Computed values

We ran DFT (r2SCAN) on GaRhF6 [R-3] and found that its F_vib(50 K) is 60 meV per atom, its F_vib(100 K) is 59 meV per atom, its F_vib(200 K) is 50 meV per atom, its F_vib(298 K) is 33 meV per atom, its F_vib(600 K) is -57 meV per atom and its F_vib(1000 K) is -232 meV per atom.
We ran DFT (r2SCAN) on Y₆MnSi₂S₁₄ [P3, no. 143] and found that its F_vib(50 K) is 42 meV per atom, its F_vib(100 K) is 39 meV per atom, its F_vib(200 K) is 25 meV per atom, its F_vib(298 K) is 1 meV per atom, its F_vib(600 K) is -114 meV per atom and its F_vib(1000 K) is -324 meV per atom.